{"formula": "Ca2GaGeN2", "sg": "P4mm", "xc": "r²SCAN+rVV10", "density [g/cm³]": 4.43, "decomposition energy ΔEd (compound minus competing phases) [meV/atom]": 19, "cohesive energy [eV per atom]": 4.41, "N(EF) [per eV per atom]": 0.14}
{"formula": "Pr2O2Te", "sg": "I4/mmm", "xc": "r²SCAN+rVV10", "density [g/cm³]": 6.78, "decomposition energy ΔEd (compound minus competing phases) [meV/atom]": -185}
{"formula": "LaThPbAs", "sg": "P4/nmm", "xc": "r²SCAN", "density [g/cm³]": 8.48, "decomposition energy ΔEd (compound minus competing phases) [meV/atom]": 50, "cohesive energy [eV per atom]": 5.04, "N(EF) [per eV per atom]": 0.18}
{"formula": "Au6In3Pb", "sg": "P-3m1", "xc": "r²SCAN+rVV10", "density [g/cm³]": 13.32, "decomposition energy ΔEd (compound minus competing phases) [meV/atom]": 40, "cohesive energy [eV per atom]": 3.54, "N(EF) [per eV per atom]": 0.33}
{"formula": "CsZrF5", "sg": "P4/m", "xc": "r²SCAN+rVV10", "density [g/cm³]": 3.71, "cohesive energy [eV per atom]": 5.39}
{"formula": "Mn2CrNbO6", "sg": "R3", "xc": "r²SCAN", "density [g/cm³]": 5.27, "cohesive energy [eV per atom]": 5.76}
{"formula": "Rb4Ni2O7", "sg": "P-3m1", "xc": "r²SCAN", "density [g/cm³]": 4.01, "cohesive energy [eV per atom]": 3.47}
{"formula": "CeMgAl4C4", "sg": "P-3m1", "xc": "r²SCAN", "density [g/cm³]": 4.33, "decomposition energy ΔEd (compound minus competing phases) [meV/atom]": 7, "cohesive energy [eV per atom]": 5.34, "N(EF) [per eV per atom]": 0.15}
{"formula": "LaCI", "sg": "C2/m", "xc": "r²SCAN+rVV10", "density [g/cm³]": 5.44, "cohesive energy [eV per atom]": 5.57, "N(EF) [per eV per atom]": 0.32}
{"formula": "Rb2Te2", "sg": "I4/mmm", "xc": "r²SCAN+rVV10", "density [g/cm³]": 4.46, "decomposition energy ΔEd (compound minus competing phases) [meV/atom]": 46, "cohesive energy [eV per atom]": 2.65}
{"formula": "Na2Ni3Se4", "sg": "Immm", "xc": "r²SCAN", "density [g/cm³]": 5.21, "decomposition energy ΔEd (compound minus competing phases) [meV/atom]": 75, "cohesive energy [eV per atom]": 3.48}
{"formula": "Cs2MnO4", "sg": "Pnma", "xc": "r²SCAN+U", "density [g/cm³]": 4.32, "decomposition energy ΔEd (compound minus competing phases) [meV/atom]": -48}
{"formula": "KLiHgS2", "sg": "P3m1", "xc": "r²SCAN", "density [g/cm³]": 4.39, "decomposition energy ΔEd (compound minus competing phases) [meV/atom]": 15, "cohesive energy [eV per atom]": 2.76}
{"formula": "Sc2Os3Al", "sg": "P63/mmc", "xc": "r²SCAN", "density [g/cm³]": 11.55, "cohesive energy [eV per atom]": 6.49, "N(EF) [per eV per atom]": 0.87}
{"formula": "NaCaBi", "sg": "P63/mmc", "xc": "r²SCAN", "density [g/cm³]": 5.04, "cohesive energy [eV per atom]": 2.64, "N(EF) [per eV per atom]": 0.004}
{"formula": "PdV2S4", "sg": "I-4m2", "xc": "r²SCAN", "density [g/cm³]": 4.67, "cohesive energy [eV per atom]": 4.53, "N(EF) [per eV per atom]": 0.178}